{"formula": "Ca3MoN3", "sg": "P63/m", "xc": "r2SCAN", "calcium 3d density of states at the Fermi energy per eV per calcium atom": 0.28, "molybdenum 4d density of states at the Fermi energy per eV per molybdenum atom": 0.66, "nitrogen 2p density of states at the Fermi energy per eV per nitrogen atom": 0.11}
{"formula": "Ca6VN5", "sg": "P63/mcm", "xc": "r2SCAN", "distance between the nearest vanadium and nitrogen atoms [Å]": 1.80, "distance between the nearest calcium and nitrogen atoms [Å]": 2.40}
{"formula": "WMoSeS3", "sg": "P3m1", "case": "at 600 K", "xc": "r2SCAN+rVV10", "wavenumber below which modes carry 50% of the heat in a polycrystal with 100 nm grains [cm^-1]": 109, "wavenumber below which modes carry 90% of the heat in a polycrystal with 100 nm grains [cm^-1]": 158}
{"formula": "Au(111) on MoO2(−101) (tugarinovite structure)", "xc": "r2SCAN+rVV10", "work of separation W_sep [J/m²]": 0.46, "adhesion work (no more than twice the surface energy of the metal) [J/m²]": 0.46, "contact angle (CA) [°]": 128, "interlayer distance at the interface [Å]": 2.42}